1. CaY3S4 in I4/mmm: r2SCAN bare conduction-electron plasma energy E$_{p}$ 5.28 eV, smallest principal Drude plasma energy ħω_p 3.59 eV, lowest bulk plasmon energy 2.61 eV, width of the transparent region above the plasmon frequency 1.35 eV, Q$_{LSP}$ (−ε′/ε″) at 633 nm 4.0, percentage of solar radiation absorbed by an opaque slab 27 %
2. monoclinic Y$_{3}$Au$_{4}$Al$_{2}$ in C2/m: r2SCAN bare conduction-electron plasma energy E$_{p}$ 4.01 eV, smallest principal Drude plasma energy ħω_p 3.11 eV, lowest bulk plasmon energy 12.94 eV, Q$_{LSP}$ (−ε′/ε″) at 633 nm 0.47, percentage of solar radiation absorbed by an opaque slab 39 %, fraction of daylight transmitted by a 10-nm-thick film 35 %
3. orthorhombic LiCa$_{4}$Ag$_{3}$ in Pmm2: r2SCAN bare conduction-electron plasma energy E$_{p}$ 4.20 eV, smallest principal Drude plasma energy ħω_p 3.85 eV, lowest bulk plasmon energy 4.08 eV, width of the transparent region above the plasmon frequency 0.00 eV, Q$_{LSP}$ (−ε′/ε″) at 633 nm 1.9, percentage of solar radiation absorbed by an opaque slab 23 %
4. hexagonal La$_{3}$Mg$_{3}$Ir$_{2}$Au in P-62m: r2SCAN bare conduction-electron plasma energy E$_{p}$ 3.10 eV, smallest principal Drude plasma energy ħω_p 2.56 eV, lowest bulk plasmon energy 12.35 eV, Q$_{LSP}$ (−ε′/ε″) at 633 nm 0.20, percentage of solar radiation absorbed by an opaque slab 40 %, fraction of daylight transmitted by a 10-nm-thick film 24 %
5. hexagonal Mg$_{2}$Pd$_{3}$Sn$_{3}$ in P6$_{3}$/mcm: r2SCAN bare conduction-electron plasma energy E$_{p}$ 5.25 eV, smallest principal Drude plasma energy ħω_p 5.00 eV, lowest bulk plasmon energy 13.02 eV, Q$_{LSP}$ (−ε′/ε″) at 633 nm 0.38, percentage of solar radiation absorbed by an opaque slab 31 %, fraction of daylight transmitted by a 10-nm-thick film 20 %
6. orthorhombic La$_{2}$Mg$_{3}$In$_{4}$ in Cmce: r2SCAN bare conduction-electron plasma energy E$_{p}$ 2.85 eV, smallest principal Drude plasma energy ħω_p 2.49 eV, lowest bulk plasmon energy 11.48 eV, Q$_{LSP}$ (−ε′/ε″) at 633 nm 0.38, percentage of solar radiation absorbed by an opaque slab 37 %, fraction of daylight transmitted by a 10-nm-thick film 22 %
7. cubic SrCaInGa in F-43m: r2SCAN bare conduction-electron plasma energy E$_{p}$ 5.15 eV, lowest bulk plasmon energy 10.59 eV, Q$_{LSP}$ (−ε′/ε″) at 633 nm 1.2, percentage of solar radiation absorbed by an opaque slab 31 %, fraction of daylight transmitted by a 10-nm-thick film 43 %, mean imaginary part of the interband dielectric function from 800 to 2500 nm 18
8. cubic CaMn$_{4}$P$_{12}$ in Im-3: r2SCAN bare conduction-electron plasma energy E$_{p}$ 1.87 eV, lowest bulk plasmon energy 20.50 eV, percentage of solar radiation absorbed by an opaque slab 56 %, fraction of daylight transmitted by a 10-nm-thick film 26 %, mean imaginary part of the interband dielectric function from 800 to 2500 nm 18
9. tetragonal Mg$_{5}$ZnSn$_{4}$ in P4/mmm: r2SCAN bare conduction-electron plasma energy E$_{p}$ 9.56 eV, smallest principal Drude plasma energy ħω_p 8.51 eV, lowest bulk plasmon energy 13.01 eV, Q$_{LSP}$ (−ε′/ε″) at 633 nm 2.0, percentage of solar radiation absorbed by an opaque slab 13 %, fraction of daylight transmitted by a 10-nm-thick film 28 %
10. monoclinic Y$_{5}$BiSe$_{5}$ in C2/m: r2SCAN+rVV10 bare conduction-electron plasma energy E$_{p}$ 3.54 eV, smallest principal Drude plasma energy ħω_p 3.08 eV, lowest bulk plasmon energy 1.44 eV, width of the transparent region above the plasmon frequency 0.53 eV, percentage of solar radiation absorbed by an opaque slab 65 %, fraction of daylight transmitted by a 10-nm-thick film 74 %
11. monoclinic La$_{2}$AgIn$_{2}$ in C2/m: r2SCAN bare conduction-electron plasma energy E$_{p}$ 2.33 eV, smallest principal Drude plasma energy ħω_p 1.88 eV, lowest bulk plasmon energy 11.39 eV, Q$_{LSP}$ (−ε′/ε″) at 633 nm 0.06, percentage of solar radiation absorbed by an opaque slab 46 %, fraction of daylight transmitted by a 10-nm-thick film 29 %
12. hexagonal La$_{3}$IrPt$_{2}$Zn$_{3}$ in P-62m: r2SCAN bare conduction-electron plasma energy E$_{p}$ 3.37 eV, smallest principal Drude plasma energy ħω_p 3.05 eV, lowest bulk plasmon energy 12.90 eV, Q$_{LSP}$ (−ε′/ε″) at 633 nm 0.57, percentage of solar radiation absorbed by an opaque slab 40 %, fraction of daylight transmitted by a 10-nm-thick film 40 %
13. tetragonal Ca$_{2}$YPt$_{2}$ in P4/mbm: r2SCAN bare conduction-electron plasma energy E$_{p}$ 2.88 eV, smallest principal Drude plasma energy ħω_p 2.53 eV, lowest bulk plasmon energy 9.36 eV, Q$_{LSP}$ (−ε′/ε″) at 633 nm 0.12, percentage of solar radiation absorbed by an opaque slab 46 %, fraction of daylight transmitted by a 10-nm-thick film 33 %
14. tetragonal ZnGaAl in I4mm: r2SCAN bare conduction-electron plasma energy E$_{p}$ 11.68 eV, smallest principal Drude plasma energy ħω_p 11.18 eV, lowest bulk plasmon energy 14.33 eV, Q$_{LSP}$ (−ε′/ε″) at 633 nm 1.4, percentage of solar radiation absorbed by an opaque slab 11 %, fraction of daylight transmitted by a 10-nm-thick film 7 %
15. tetragonal EuPdAl$_{4}$Si$_{2}$ in P4/mmm: r2SCAN bare conduction-electron plasma energy E$_{p}$ 3.57 eV, smallest principal Drude plasma energy ħω_p 2.89 eV, lowest bulk plasmon energy 15.67 eV, percentage of solar radiation absorbed by an opaque slab 46 %, fraction of daylight transmitted by a 10-nm-thick film 20 %, hyperbolic spectral bandwidth Δ(ħω) 0.00 eV
16. orthorhombic Mg$_{2}$Pd$_{2}$Sn in Immm: r2SCAN bare conduction-electron plasma energy E$_{p}$ 5.87 eV, smallest principal Drude plasma energy ħω_p 4.48 eV, lowest bulk plasmon energy 13.73 eV, Q$_{LSP}$ (−ε′/ε″) at 633 nm 0.37, percentage of solar radiation absorbed by an opaque slab 37 %
17. monoclinic Cu$_{2}$ScTe$_{3}$ in C2/m: r2SCAN+rVV10 bare conduction-electron plasma energy E$_{p}$ 2.54 eV, smallest principal Drude plasma energy ħω_p 1.80 eV, lowest bulk plasmon energy 16.05 eV, percentage of solar radiation absorbed by an opaque slab 64 %, fraction of daylight transmitted by a 10-nm-thick film 45 %, hyperbolic spectral bandwidth Δ(ħω) 0.00 eV
18. rhombohedral Ca$_{4}$MgZn$_{2}$ in R-3m: r2SCAN bare conduction-electron plasma energy E$_{p}$ 2.94 eV, smallest principal Drude plasma energy ħω_p 2.80 eV, lowest bulk plasmon energy 10.32 eV, Q$_{LSP}$ (−ε′/ε″) at 633 nm 0.94, percentage of solar radiation absorbed by an opaque slab 33 %, fraction of daylight transmitted by a 10-nm-thick film 49 %
19. MgNiZn11 in C2/m: r2SCAN bare conduction-electron plasma energy E$_{p}$ 6.08 eV, smallest principal Drude plasma energy ħω_p 5.60 eV, lowest bulk plasmon energy 12.26 eV, Q$_{LSP}$ (−ε′/ε″) at 633 nm 0.65, percentage of solar radiation absorbed by an opaque slab 24 %, fraction of daylight transmitted by a 10-nm-thick film 15 %
20. tetragonal MnCo$_{2}$ZnN in P4/mmm: r2SCAN bare conduction-electron plasma energy E$_{p}$ 3.83 eV, smallest principal Drude plasma energy ħω_p 3.16 eV, lowest bulk plasmon energy 7.58 eV, percentage of solar radiation absorbed by an opaque slab 50 %, fraction of daylight transmitted by a 10-nm-thick film 33 %, hyperbolic spectral bandwidth Δ(ħω) 0.00 eV
21. In5GaBi2 in Pbam: r2SCAN+rVV10 bare conduction-electron plasma energy E$_{p}$ 6.15 eV, smallest principal Drude plasma energy ħω_p 5.46 eV, lowest bulk plasmon energy 11.59 eV, Q$_{LSP}$ (−ε′/ε″) at 633 nm 1.3, percentage of solar radiation absorbed by an opaque slab 16 %, fraction of daylight transmitted by a 10-nm-thick film 11 %
22. cubic Fe$_{2}$TaIn in Fm-3m: r2SCAN bare conduction-electron plasma energy E$_{p}$ 3.10 eV, lowest bulk plasmon energy 16.23 eV, percentage of solar radiation absorbed by an opaque slab 46 %, fraction of daylight transmitted by a 10-nm-thick film 29 %, mean imaginary part of the interband dielectric function from 800 to 2500 nm 34
23. tetragonal YCoIrSi$_{2}$ in I-4m2: r2SCAN bare conduction-electron plasma energy E$_{p}$ 4.21 eV, smallest principal Drude plasma energy ħω_p 3.59 eV, lowest bulk plasmon energy 17.81 eV, Q$_{LSP}$ (−ε′/ε″) at 633 nm 0.14, percentage of solar radiation absorbed by an opaque slab 45 %, fraction of daylight transmitted by a 10-nm-thick film 36 %
24. orthorhombic Ca$_{2}$CuAl$_{2}$ in Immm: r2SCAN bare conduction-electron plasma energy E$_{p}$ 4.03 eV, smallest principal Drude plasma energy ħω_p 2.79 eV, lowest bulk plasmon energy 11.97 eV, Q$_{LSP}$ (−ε′/ε″) at 633 nm 0.65, percentage of solar radiation absorbed by an opaque slab 39 %, fraction of daylight transmitted by a 10-nm-thick film 37 %